Computed values

r2SCAN gives VSeO4 [P21/c, no. 14] a net moment per formula unit of 1.00 μB.
PBE+U predicts that NaCo3O2F6 [P21/c, no. 14] has a net moment of 0.00 μB/formula unit.
r2SCAN+rVV10 gives Pt4CuSb3 [P1, no. 1] a net magnetic moment of 0.00 μB/formula unit.
r2SCAN gives Y2ScRu [Pnma, no. 62] a net magnetisation per formula unit of 0.00 μB.
r2SCAN predicts that ZrVB4 [P6/mmm] has a magnetic moment of 0.00 μB per formula unit.
r2SCAN gives ScMgNi5 [R3m] (remark: the magnetic order is undecided) a net moment per formula unit of 0.86 μB.
r2SCAN+rVV10 predicts that Li4TiO4 (lithium orthotitanate) [Cmcm, no. 63] has a net moment per formula unit of 0.00 μB.
r2SCAN gives La2Zr3Ru2SnTe [P4/nmm, no. 129] (remark: the magnetic order is undecided) a net magnetisation per formula unit of 0.00 μB.
r2SCAN predicts that HfOS (hafnium oxysulfide) [R-3m, no. 166] has a M_tot of 0.00 μB per formula unit.
r2SCAN gives Ac2Hf2O5S2 [I4/mmm, no. 139] a net magnetic moment of 0.00 μB per formula unit.
r2SCAN+rVV10 gives SrCoOSe [R3m, no. 160] a magnetic moment of 0.00 μB per formula unit.
r2SCAN+rVV10 predicts that AgInTe2 (silver indium telluride) [P-4m2, no. 115] has a M_tot of 0.00 μB per formula unit.
HSE06 predicts that UWB4 [Cmmm, no. 65] (remark: doubtful; other calculations of this phase find no net moment) has a net moment per formula unit of 1.61 μB.
PBEsol predicts that Hf5VNb2Co4 [I4/mmm, no. 139] (remark: another spin order may be lower) has a magnetic moment of 3.90 μB/formula unit.
r2SCAN gives Sr3Ga2O6 [P1, no. 1] a net magnetic moment of 0.00 μB/formula unit.
r2SCANh predicts that CaSbO2I [Cmcm, no. 63] has a magnetic moment per formula unit of 0.00 μB.